DFT results

crystal & symmetry & system & functional & surface energy [J/m2] \\
\hline
(010)-oriented C$_{10}$H$_{18}$Cu$_{2}$N$_{4}$O$_{10}$ surface & P$\bar{1}$, #2 & terminated by half a plane of H, with O, 2 H, half a plane of H and NO beneath & r2SCAN+rVV10 & 0.28 \\
(112)-oriented VCrCo$_{2}$Si$_{2}$ surface & P2$_{1}$/m, #11 & - & r²SCAN & 2.29 \\
(312)-oriented VAs$_{2}$ surface & I4/mcm, #140 & - & r²SCAN & 1.00 \\
(01$\bar{1}$)-oriented CoPd$_{7}$S$_{2}$ surface & P1, #1 & - & r²SCAN & 1.21 \\